Calculated properties

1. NiSnTe3 (Pnma): r2SCAN+rVV10 unit cell volume (20 atoms) 521.6 Å³
2. orthorhombic NiPd3 (Cmmm, No. 65): PET-OMat-S (machine-learned potential) unit cell volume 114.5 Å³, number of formula units Z 2
3. orthorhombic HgPb2Te3 (Immm, No. 71): vdW-DF-C09 unit cell volume 383.3 Å³, number of atoms in the cell 12, volume per atom 31.94 Å³
4. wurtzite MgTe: r2SCAN+rVV10 unit cell volume 133.7 Å³, number of formula units Z 2
5. monoclinic Ba2Cu2O3 (C2/m, No. 12): r2SCAN unit cell volume 295.5 Å³, number of atoms in the cell 14
6. trigonal CSi3 (P3m1, No. 156): MEAM (force field) unit cell volume (8 atoms) 121.5 Å³
7. triclinic BrCl5Li2Sn2 (P1, No. 1): AM05 unit cell volume 249.5 Å³, number of formula units Z 1
8. monoclinic ordered CaAl1.5Ga2.5 (Pm, No. 6): PET-OMAD-S (machine-learned potential) unit cell volume 197.5 Å³, number of atoms in the cell 10
9. tetragonal Ag2MgO2Se2Sr2 (I4/mmm, No. 139): HSE06 unit cell volume (18 atoms) 333.3 Å³
10. rhombohedral LaO6Pb2Ta (R3, No. 146): PBE unit cell volume (hexagonal axes) 485.1 Å³, number of formula units Z 3
11. triclinic O8PdRbS2 (P-1, No. 2): r2SCAN unit cell volume 176.0 Å³, number of atoms in the cell 12, volume per atom 14.67 Å³
12. orthorhombic Ba3NaO2 (Pmmn, No. 59): r2SCAN unit cell volume 493.0 Å³, number of atoms in the cell 12, volume per atom 41.08 Å³
13. tetragonal ordered LiMg0.5Zn0.5Sb (P-4m2, No. 115): SOGGA unit cell volume (6 atoms) 133.4 Å³
14. tetragonal GaGeSrZn2 (I4mm, No. 107): HISS unit cell volume 201.8 Å³, number of formula units Z 2, volume per atom 20.18 Å³
15. Cs7SbTe (F-43m): r2SCAN+rVV10 unit cell volume (Z = 4) 3445 Å³
16. tetragonal MoPt12W2 (I4/m, No. 87): r2SCAN unit cell volume 457.8 Å³, number of formula units Z 2, volume per atom 15.26 Å³